DFT results

Formula, Space group, Theory, Result
BaY2O4, Cmcm, r2SCAN, unit-cell volume (Z = 4) 442.7 Å³
cubic OsIr3, Pm-3m, r2SCAN, unit-cell volume (4 atoms) 56.56 Å³
NiZr2Se4, C2/m, r2SCAN, unit-cell volume 293.3 Å³; number of formula units Z 2; volume per atom 20.95 Å³
hexagonal LaAl2, P63/mmc, r2SCAN, unit-cell volume 270.1 Å³; number of formula units Z 4
tetragonal FePtMnNi5, P4/mmm, HSE06, unit-cell volume (Z = 1) 97.35 Å³
orthorhombic RuRhCo6, Pmm2, PBEsol, unit-cell volume 89.94 Å³; number of formula units Z 1
CuAu-type NbIr, -, r2SCAN, unit-cell volume (Z = 1) 31.68 Å³
monoclinic NaRaPS4, P21/m, r²SCAN+rVV10, unit-cell volume 388.8 Å³; number of formula units Z 2
cubic Li3Ga, Fm-3m, PET-OMat-S (machine-learned potential), unit-cell volume (16 atoms) 255.8 Å³; volume per atom 15.99 Å³
Ti3ReS4Se4, P-6m2, PBE+D3(BJ), unit-cell volume (Z = 1) 232.5 Å³
Nb2Te, P4/nmm, r²SCAN+D3(BJ), unit-cell volume 128.0 Å³; number of formula units Z 2
tetragonal Zr2Ir, I4/mcm, PET-OMAD-S (machine-learned potential), unit-cell volume (Z = 4) 235.8 Å³